[r2SCAN meta-GGA] VTaC₂ [No. 25] (remark: another spin order may be lower): magnetic moment = 1.55 μB/formula unit
[r2SCAN meta-GGA] FeCu₂Cs₃F₉ [No. 123] (remark: another spin order may be lower): magnetic moment = 6.0 μB/formula unit
[WC] FeMnO₃ [No. 146]: magnetic moment = 3.50 μB/formula unit
[HSE06 hybrid DFT] BaZrAs₂O₈ [No. 12]: magnetic moment = 0.00 μB/formula unit
[r2SCAN meta-GGA] Zr2BeBN [R-3m]: magnetic moment = 0.00 μB/formula unit
[r2SCAN meta-GGA] Sn₄V₆YGe₂ [No. 191]: magnetic moment = 1.08 μB/formula unit
[r2SCAN+rVV10] Ge3MoO6 [C2/c]: magnetic moment = 0.00 μB/formula unit
[PBEsol+SOC] Ni₂FeMn₃ [No. 123] (remark: doubtful: the cells may be in different spin or electronic states, so their differences needn't come from the stated change; another spin order may be lower): magnetic moment = 14.55 μB/formula unit
[r2SCAN meta-GGA] LiMgAlF6 [P321]: magnetic moment = 0.00 μB/formula unit
[r2SCAN+rVV10] NiMn [R-3m] (remark: another spin order may be lower): magnetic moment = 4.04 μB/formula unit
[r2SCAN meta-GGA] TiFe₃Bi₃BaO₁₂ [No. 146]: magnetic moment = 0.00 μB/formula unit
[r2SCAN meta-GGA] RhCa₂Si [No. 26] (remark: the magnetic order is undecided): magnetic moment = 0.0 μB/formula unit
[r2SCAN+rVV10] BiK₂TeS [No. 2]: magnetic moment = 0.00 μB/formula unit
[HSE06 hybrid DFT] Y3BiO6 [R-3]: magnetic moment = 0.00 μB/formula unit
[PBE+U] Ca3Ru2NiO9 [Cmcm]: magnetic moment = 0.00 μB/formula unit
[r2SCAN meta-GGA] Ru₂VB [No. 11]: magnetic moment = 0.00 μB/formula unit